Simulation summary

Pb2OSe [Pnma] / r2SCAN / energy above hull 119 meV/atom / cohesive energy 3.59 eV/atom / density 8.34 g/cm³ / formation energy with spin-orbit coupling -0.731 eV/atom
GaP3O9 [P21/c] / r2SCAN / energy above hull 0.0 meV/atom / cohesive energy 5.26 eV/atom / density 2.70 g/cm³
La2 O6 Rh1 Y1 [#14] / r2SCAN / energy above hull 32 meV/atom / cohesive energy 6.50 eV/atom / density 6.82 g/cm³
Ba2 F8 La1 Na1 [#119] / r2SCAN / energy above hull 44 meV/atom / cohesive energy 5.39 eV/atom / density 4.61 g/cm³
In3 Se6 Sm2 Tm1 [#12] / r2SCAN+rVV10 (remark: 4f levels left out) / energy above hull 60 meV/atom / density 6.28 g/cm³
La1 O3 Y1 [#11] / r2SCAN / energy above hull 97 meV/atom / cohesive energy 7.00 eV/atom / density 4.90 g/cm³
Pu1 Se4 Tl5 [#12] / r2SCAN+rVV10 / energy above hull 16 meV/atom / cohesive energy 3.42 eV/atom / density 8.54 g/cm³ / formation energy with spin-orbit coupling -0.734 eV/atom
Cr1 Li2 Mn1 O8 P2 [#11] / r2SCAN+U / energy above hull 23 meV/atom / density 3.44 g/cm³